Computed values

Compound, Symmetry, Functional, Remark, Result
BaSmCuS3, Cmcm, r2SCAN + SOC, -, "thermopower S (undoped, a direction, 900 K) -478 uV/K; thermoelectric power of the undoped crystal parallel to the b axis at 900 K -506 uV/K; Seebeck tensor component Scc at 900 K without doping -333 uV/K"
ZrSnTe, P4/nmm, r2SCAN + SOC, "The undoped crystal's own electrons and holes change the coefficient by 10 μV/K or more up to 10²⁰ per cm³ at 300 K, up to 10²¹ at 600 K and up to 10²¹ at 900 K, and the second set's often at heavier doping and lower temperature too. Those values hang on the overlap, and on giving electrons and holes the same relaxation time. r2SCAN can close a real gap. HSE06 gives these bands no gap", Seebeck coefficient α at 600 K without doping 17 uV/K; Seebeck coefficient α at 900 K without doping 24 uV/K
NbSe2Br2, P-1, HSE06 + SOC, -, "S (undoped, highest-σ direction, 900 K) -974 uV/K; Seebeck coefficient S of the undoped material at 900 K along the axis of second-highest conductivity 608 uV/K; S (undoped, third-best conducting axis, 900 K) 142 uV/K"
CaSc2S4, Pnma, r2SCAN + SOC, -, Seebeck coefficient α at 900 K without doping -148 uV/K
Sc2S3, C2/m, r2SCAN + SOC, -, "S (undoped, highest-σ direction, 600 K) -335 uV/K; S (undoped, highest-σ direction, 900 K) -286 uV/K; Seebeck coefficient S of the undoped material at 600 K along the axis of second-highest conductivity -378 uV/K; Seebeck coefficient S of the undoped material at 900 K along the axis of second-highest conductivity -192 uV/K; S (undoped, third-best conducting axis, 600 K) -133 uV/K; S (undoped, third-best conducting axis, 900 K) -97 uV/K"
HfZr2Se6, P-3m1, r2SCAN + SOC, "The undoped crystal's own electrons and holes change the coefficient by 10 μV/K or more up to 10¹⁸ per cm³ at 600 K and up to 10¹⁹ at 900 K, and the second set's often at heavier doping and lower temperature too. Those values hang on the gap, and on giving electrons and holes the same relaxation time. r2SCAN usually makes a gap too narrow. HSE06 gives these bands a gap of 0.82 eV", "thermopower S (undoped, a direction, 300 K) -213 uV/K; thermopower S (undoped, a direction, 600 K) -128 uV/K; thermopower S (undoped, a direction, 900 K) -102 uV/K"
SrCaGe, Pnma, r2SCAN + SOC, "The undoped crystal's own electrons and holes change the coefficient by 10 μV/K or more up to 10¹⁸ per cm³ at 600 K and up to 10¹⁹ at 900 K, and the second set's often at heavier doping and lower temperature too. Those values, of which some even have their sign reversed, hang on the gap, and on giving electrons and holes the same relaxation time. r2SCAN usually makes a gap too narrow", Seebeck coefficient α at 600 K without doping -335 uV/K; Seebeck coefficient α at 900 K without doping -270 uV/K
Rb2LiAlBi2, Ibam, HSE06 + SOC, -, Seebeck tensor component Scc at 300 K without doping -376 uV/K; Seebeck tensor component Scc at 600 K without doping -133 uV/K